{"compound": "CrGeTe3", "space_group": "R-3, No. 148", "method": "r2SCAN", "interlayer slip barrier per unit area [meV/Å^2]": 0.81, "interlayer sliding barrier (at the harder gap if there are two) [meV/Å^2]": 0.81}
{"compound": "GeS2", "space_group": "P21/c", "method": "rev-vdW-DF2", "interlayer slip barrier per unit area [meV/Å^2]": 2.21, "interlayer sliding barrier (at the harder gap if there are two) [meV/Å^2]": 2.21}
{"compound": "CaMn(C3H2O4)2·4H2O", "space_group": "C2/c, No. 15", "method": "r2SCAN+U+rVV10", "interlayer slip barrier per unit area [meV/Å^2]": 23.63, "interlayer sliding barrier (at the harder gap if there are two) [meV/Å^2]": 23.63}
{"compound": "InGaS3", "space_group": "R3m", "method": "r2SCAN+rVV10", "interlayer slip barrier per unit area [meV/Å^2]": 1.96}
{"compound": "CrSBr", "space_group": "Pmmn, No. 59", "method": "r2SCAN+rVV10", "interlayer slip barrier per unit area [meV/Å^2]": 5.06, "interlayer sliding barrier (at the harder gap if there are two) [meV/Å^2]": 5.06}
{"compound": "Sc2HfC2Bi2", "space_group": "R-3m, No. 166", "method": "r2SCAN+D4", "interlayer slip barrier per unit area [meV/Å^2]": 0.67, "interlayer sliding barrier (at the harder gap if there are two) [meV/Å^2]": 0.67}
{"compound": "PdTe4", "space_group": "Pmna, No. 53", "method": "r2SCAN+rVV10", "interlayer slip barrier per unit area [meV/Å^2]": 4.77, "interlayer sliding barrier (at the harder gap if there are two) [meV/Å^2]": 4.77}